Simulation summary

## cubic AlRhRuSi (F-43m), neutral Ru_Al center, 32-atom cell, from the pure elements
PET-OMat-S (machine-learned potential) results
formation energy: 3.22 eV

## tetragonal Al8CoO16Zn3 (P-4m2)
r²SCAN+U and HSE06 results
C11: 382 GPa
C12: 88.7 GPa
C13: 168 GPa
C33: 303 GPa
C44: 147 GPa
C66: 67.6 GPa

## ScMnC2 (P63/mmc)
r2SCAN results
density of states at the Fermi level: 0.28 per eV per atom

## MnPt7Si2 (I4/mmm)
r2SCAN results
cell volume per atom: 15.3 Å^3/atom

## orthorhombic S3SnZr (Pnma), S_i center
r²SCAN+rVV10 with HSE06 band edges results
remark: further charges may be stable
ZPL position for hole capture by a center of charge -2: 0.91 eV
structural relaxation energy after a defect of charge -2 captures a hole: 0.39 eV
mean phonon energy Eph for capture of a hole by the -2 charge state: 23 meV
lower-bound Huang-Rhys factor for capture of a hole by the defect with charge -2: 16.6
classical nonradiative hole-trapping barrier (defect charge -2 before capture): 0.18 eV
Eem (radiative h⁺ capture, initial charge -2): 0.52 eV

## tetragonal Co2FeZn (P4/mmm)
r2SCAN results
zz component of the Fe electric-field-gradient tensor in its principal axis system: -3.47 ×10²¹ V/m²
EFG asymmetry parameter η at the Fe site: 0.00
zz component of the Co electric-field-gradient tensor in its principal axis system: 4.36 ×10²¹ V/m²
EFG asymmetry parameter η at the Co site: 0.56
abs(CQ) for Co: 44.3 MHz
highest NQR transition frequency for Co: 9.18 MHz

## orthorhombic C3KO3 (Fddd)
r²SCAN + spin-orbit coupling results
remark: The undoped crystal's own electrons and holes change the coefficient by 10 μV/K or more up to 10¹⁸ per cm³ at 900 K, and the second set's often at heavier doping and lower temperature too. Those values hang on the gap, and on giving electrons and holes the same relaxation time. r2SCAN usually makes a gap too narrow. HSE06 gives these bands a gap of 1.79 eV; The holes are so heavy that they may hop rather than move in bands, which the calculation assumes
intrinsic Seebeck coefficient at 900 K with DOS scattering: 86 uV/K

## monoclinic BaGe2O7Ti (C2)
r2SCAN results
splitting of the top two valence bands: 0.12 eV

## InAl3Sb3As (P3m1), +2% biaxial strain in the (11-20) plane
PBEsol results
cell volume per atom: 29.6 Å^3/atom

## tetragonal AlIr3 (I4/mcm)
r2SCAN results
cell volume per atom: 14.1 Å^3/atom

## monoclinic BaS4Ti (C2/c)
r²SCAN+rVV10 results
electron effective mass m*: 3.30 m₀

## triclinic FeIn2Se3Te (P1)
r²SCAN+rVV10 results
average atomic basin volume of iron from Bader analysis: 15.3 Å3
average atomic basin volume of indium from Bader analysis: 21.8 Å3
average atomic basin volume of tellurium from Bader analysis: 40.0 Å3
average atomic basin volume of selenium from Bader analysis: 33.9 Å3

## monoclinic Al2O7Si2 (C2/c), V_Al center, in the growth that favours it most
r²SCAN with HSE06 band edges results
defect formation energy of the +1 charge state for EF at the valence band edge: 4.92 eV
defect formation energy of the 0 charge state for EF at the valence band edge: 6.75 eV
defect formation energy of the -2 charge state for EF at the valence band edge: 10.80 eV
defect formation energy of the -3 charge state for EF at the valence band edge: 14.36 eV

## monoclinic Ba2Ga2O7Si (P2_1)
r2SCAN results
C44: 52.2 GPa
C55: 38.9 GPa
C66: 39.7 GPa
C15: 0.0 GPa
C25: -2.8 GPa
C35: 1.7 GPa

## orthorhombic AlHfPd (Pnma)
r2SCAN results
Re εr at 633 nm wavelength: -3.8
ε2 at 633 nm: 17

## trigonal Mo2S4Se2W (P3m1), conduction electrons
r²SCAN + spin-orbit coupling results
remark: The undoped crystal's own electrons and holes change the coefficient by 10 μV/K or more up to 10¹⁹ per cm³ at 900 K, and the second set's often at heavier doping and lower temperature too. Those values hang on the gap, and on giving electrons and holes the same relaxation time. r2SCAN usually makes a gap too narrow. HSE06 gives these bands a gap of 1.08 eV
thermoelectric power at 900 K and a carrier density of 1e+18 cm⁻³: -309 uV/K
thermoelectric power at 900 K and a carrier density of 1e+19 cm⁻³: -411 uV/K
thermoelectric power at 900 K and a carrier density of 1e+20 cm⁻³: -230 uV/K
thermoelectric power at 900 K and a carrier density of 1e+21 cm⁻³: -106 uV/K

## monoclinic Ni3Sn4(100) on top of rhombohedral CaSnF6(01-12)
r²SCAN+rVV10 results
minimum atom–atom distance between film and substrate: 1.99 Å

## tetragonal AgCa2Pt4Sn3 (P-4m2)
r2SCAN results
density of states at the Fermi level: 0.52 per eV per atom

## O2Sb3Sr6, (101)-oriented film, about 15 Å thick (on the ordered crystal's own axes)
PBEsol results
a-axis lattice constant: 4.942 Å
b lattice parameter: 26.77 Å
nearest-neighbor distance averaged over all atoms: 2.686 Å
thickness d from the bottommost to the topmost atom: 13.72 Å

## orthorhombic GaLaPd(1 0 0) (Pnma), La termination above Ga
r2SCAN results
Δz of surface La (positive away from the slab center): -0.17 Å

## Ca2GdSbO6 (Pc)
r2SCAN results
effective valence band density of states (300 K): 4.6e+20 per cm³
energy offset ΔE to the next same-spin valence band: 0.00 eV
absolute energy difference between the majority- and minority-spin VBMs: 0.05 eV

## rhombohedral AuFeO6Sr2 (R-3)
PBEsol+DMFT results
remark: not the ground state
largest long-lived d-shell local moment in the paramagnetic state: 3.769 μB
largest instantaneous d-electron local moment: 3.928 μB

## tetragonal AsCuGa2Te2 (I-4m2), V_Ga center, in the growth that favours it most
r²SCAN+rVV10 with HSE06 band edges results
remark: further charges may be stable
formation energy ΔEf with the Fermi level at the center of the bandgap: 1.32 eV

## orthorhombic CoIn2Mg (Cmcm)
r2SCAN results
mean combined spin moment of each Co atom and the polarization it induces: 0.98 μB